HfZrNbN3 (No. 156) | PBEsol | conventional cell volume (6 atoms): 67.16 Å³
AgIn2BiI6 (No. 146) | r2SCAN | conventional cell volume (hexagonal axes, 30 atoms): 1257 Å³
La3P2Te (No. 164) | r2SCAN | conventional cell volume (6 atoms): 179.2 Å³ | volume per atom: 29.86 Å³
PtIrO4 (No. 65) | r2SCAN | conventional cell volume (12 atoms): 129.6 Å³
hcp In (P63/mmc) | HSE06 | conventional cell volume (2 atoms): 53.76 Å³ | volume per atom: 26.88 Å³
PbEu3Se4 (No. 47) | r²SCAN+rVV10 | conventional cell volume: 228.6 Å³ | number of atoms in the cell: 8
Nb3O (No. 167) | r2SCAN | conventional cell volume (hexagonal axes): 356.6 Å³ | number of formula units Z: 6
SnSi3 (No. 10) | PBEsol | conventional cell volume: 185.3 Å³ | number of atoms in the cell: 8 | volume per atom: 23.16 Å³
CaHgSn (P63mc) | r2SCAN | conventional cell volume (6 atoms): 157.9 Å³
NbWO4 (Pm) | LDA | conventional cell volume (Z = 1): 68.45 Å³
Ga3BN4 (No. 215) | HSE06 | conventional cell volume: 78.07 Å³ | number of formula units Z: 1
PrMnGe (No. 129) | CHGNet 0.3.0 (machine-learned potential) | conventional cell volume: 127.4 Å³ | number of atoms in the cell: 6
MgHf4N5 (No. 87) | r2SCAN | conventional cell volume: 224.8 Å³ | number of atoms in the cell: 20
W2TeSe3 (No. 194) | r²SCAN+rVV10 | conventional cell volume: 529.9 Å³ | number of formula units Z: 4
Mg2GeHfO6 (Cc) | PBE | conventional cell volume (40 atoms): 529.0 Å³ | volume per atom: 13.23 Å³
LiCrO2 (lithium chromium oxide) (No. 12) | SevenNet-0 (machine-learned potential) (remark: doubtful) | conventional cell volume (Z = 2): 73.88 Å³
NbInS2 (No. 187) | MACE-MPA-0 (machine-learned potential) | conventional cell volume: 85.90 Å³ | number of formula units Z: 1
SrGa2As2 (P21/c) | PBEsol | conventional cell volume: 471.7 Å³ | number of atoms in the cell: 20
Al2Se2Te (No. 71) | HSE06 | conventional cell volume: 237.9 Å³ | number of atoms in the cell: 10
Hf2TaSn (No. 63) | rev-vdW-DF2 | conventional cell volume (Z = 4): 332.8 Å³ | volume per atom: 20.80 Å³
Na3Al(HPO4)(PO4)(OH) (No. 12) | r2SCAN | conventional cell volume (Z = 4): 748.0 Å³
Ca4PBiBr2 (No. 10) | mBEEF | conventional cell volume: 247.7 Å³ | number of formula units Z: 1 | volume per atom: 30.97 Å³
Mg9Ag6Sb8 (No. 216) | r2SCAN | conventional cell volume (92 atoms): 2361 Å³
Cr4CH3 (No. 166) | r2SCAN | conventional cell volume (hexagonal axes): 189.1 Å³ | number of formula units Z: 3